First-principles data

r2SCAN gives NaLuPd2F8 (space group I422) a volume of 12.9 Å³/atom.
r2SCAN+D3(BJ)-ATM predicts that NbCs2OF5 (space group I4mm) has a volume of 21.2 Å³/atom.
r2SCAN+U predicts that Mn3Co2O8 (space group Pmn21) (temp. 300 K) has a median speed (heat carriers along the best direction) of 3.4 km/s and a median lifetime (heat carriers along the best direction) of 17 ps.
r2SCAN+rVV10 predicts that MgSr2P2 (space group Ibam) has an energy above hull of 25 meV/atom, a cohesive energy of 3.77 eV/atom and a density of 3.30 g/cm³.
RPA+ on r2SCAN's orbitals gives interstitial Fe diffusion in YF3 (orthorhombic, charge state 0, unpaired electrons: 2) (remark: The lowest form's or the saddle's largest moves, in the smaller cell and then in HSE06, add up to over 0.8 Å, so HSE06's value is less sure; this method missed its lab check) a migration barrier (along [0 1 0]) of 0.27 eV.
r2SCAN with HSE06 band edges predicts that Er at the Cu position in wurtzstannite Cu₂ZnSnS₄ (remark: further charges may be stable) has an emission width at 300 K (hole capture at charge +1) of 0.35 eV.
HISS predicts that the (100) facet of CuPd2Ca2 (space group Immm) (4.2-Å-thick slab) (remark: doubtful) has a density of states within about 0.2 eV of the Fermi level of 0.473 states/eV per atom.
r2SCAN with HSE06 band edges predicts that a native O interstitial (O_i) in Zr3Sr2O8 (space group C2/m) (in the growth limit that most favours this defect) (remark: further charges may be stable) has a formation energy with Fermi level at valence band top (charge 0) of 1.79 eV and a formation energy with Fermi level at valence band top (charge -2) of 6.89 eV.
HSE06 gives Hf2Ge (space group I4/mcm) (+3% shear, axes [001] and [110]) a density of states within about 0.2 eV of the Fermi level of 0.327 states/eV per atom, an energy relative to the unstrained cell of 5.733 meV/atom and a shear stress of 3.283 GPa.
r2SCAN predicts that MoScB4 (space group Immm) has a plasma frequency of 5.50 eV, a rms Fermi velocity of 5.69 ×10⁵ m/s, a resistivity times mean free path of 10.3 ×10⁻¹⁶ Ω m², a lowest plasma frequency of 4.41 eV, a highest plasma frequency of 6.07 eV and a resistivity times mean free path along best axis of 8.82 ×10⁻¹⁶ Ω m².
r2SCAN gives Zr6VTe2 (space group P-62m) a field gradient Vzz (V) of 0.58 ×10²¹ V/m², a field gradient's asymmetry (V) of 0.00, a quadrupole coupling size (V) of 0.729 MHz, a highest NQR line (V) of 0.156 MHz, a field gradient Vzz (Te) of -4.67 ×10²¹ V/m² and a field gradient's asymmetry (Te) of 0.00.
r2SCAN gives GaEr3S6 (space group Cmc21) (remark: signs depend on the cell's orientation) a second-harmonic coefficient (d33) of -10.1 pm/V, a second-harmonic coefficient (d32) of 7.35 pm/V and a second-harmonic coefficient (d31) of 5.82 pm/V.